Computed values

When Al2Sc2AsS3 (Imm2, No. 44) is calculated with SCAN+rVV10, the volume of the conventional unit cell is 291.2 Å³ and the number of atoms in the cell is 16.
We ran PBE+D3(BJ) on 1T-HfSe2 and found that its cell volume V (Z = 1) is 72.60 Å³.
When AgLaOS (P4/nmm, No. 129) is calculated with PET-OMAD-S (machine-learned potential), the unit cell volume is 146.8 Å³ and the number of atoms in the cell is 8.
We ran PET-OMat-S+D3(BJ) (machine-learned potential) on cubic AlP and found that its cell volume V is 162.1 Å³ and its number of formula units Z is 4.
When Sc3Cu3SiSe8 (P-4, No. 81) is calculated with DFT-HSE06, the cell volume V (15 atoms) is 376.1 Å³.
We ran DFT-PBEsol on FeLuNO (P4/mmm, No. 123) and found that its cell volume is 45.58 Å³, its number of formula units Z is 1 and its volume per atom is 11.40 Å³.
We ran DFT-PBEsol on Bi2In2S2SeTe3 (Imm2, No. 44) (remark: doubtful: it relaxed to a cell whose proportions differ from the given one's by over 8%) and found that its cell volume V is 551.3 Å³, its number of formula units Z is 2 and its volume per atom is 27.56 Å³.
When IrGe (iridium germanide) (Pnma, No. 62) is calculated with DFT-r2SCAN, the volume of the unit cell is 125.2 Å³ and the number of atoms in the cell is 8.
When MgZnS2 (magnesium zinc sulfide) (R3m, No. 160) is calculated with DFT-PBEsol, the cell volume V (hexagonal axes) is 250.3 Å³ and the number of formula units Z is 3.
When W2CSi (Imm2) is calculated with DFT-HSE06, the unit cell volume is 100.9 Å³ and the number of atoms in the cell is 8.
We ran DFT-r2SCAN on intermetallic YZr5 (Amm2, No. 38) and found that its unit-cell volume is 296.3 Å³ and its number of formula units Z is 2.
When Mn2RhPt2 (I4/mmm) is calculated with DFT-r2SCAN, the conventional cell volume (10 atoms) is 144.0 Å³.
When InV3O9 (indium vanadium oxide) (P21/m, No. 11) is calculated with DFT-HSE06, the unit cell volume (26 atoms) is 267.5 Å³ and the volume per atom is 10.29 Å³.
When TaCu (R-3m) is calculated with DFT-PBEsol, the conventional cell volume (hexagonal axes) is 89.80 Å³ and the number of atoms in the cell is 6.
When La3W2N7 (lanthanum tungsten nitride) (I4/mmm, No. 139) is calculated with DFT-PBE, the cell volume V (24 atoms) is 332.9 Å³.
We ran DFT-HSE06 on GaInBiLaO6 (Pc, No. 7) and found that its cell volume V is 257.6 Å³ and its number of atoms in the cell is 20.
We ran DFT-r2SCAN on TiSiP (P4/nmm, No. 129) and found that its conventional cell volume (Z = 2) is 88.38 Å³ and its volume per atom is 14.73 Å³.
We ran r²SCAN+rVV10 on Hg3S2Se (Cc, No. 9) and found that its unit-cell volume is 645.6 Å³ and its number of atoms in the cell is 24.
We ran SevenNet-l3i5 (machine-learned potential) on SnSe2O6 (Pa-3, No. 205) and found that its cell volume V is 601.4 Å³ and its number of formula units Z is 4.
When BaGe (Cmcm) is calculated with PET-MAD-S 1.6 (machine-learned potential), the unit cell volume (Z = 4) is 264.7 Å³ and the volume per atom is 33.09 Å³.
When iron pyrite (FeS2) is calculated with DFT-PBE, the cell volume V is 158.9 Å³ and the number of atoms in the cell is 12.
We ran DFT-r2SCAN on NiIr2Pt6 (Immm) and found that its unit cell volume is 263.3 Å³, its number of atoms in the cell is 18 and its volume per atom is 14.63 Å³.
We ran r²SCAN+rVV10 on As2Te3 (Cm, No. 8) and found that its volume of the conventional unit cell is 303.1 Å³, its number of atoms in the cell is 10 and its volume per atom is 30.31 Å³.
When intermetallic Sr5Pt4 (C2/m, No. 12) is calculated with DFT-r2SCAN, the unit cell volume is 527.8 Å³ and the number of atoms in the cell is 18.